Computed values

* TiY2O5 (space group P21/m, #11): r2SCAN+rVV10 net moment 0.00 μB/formula unit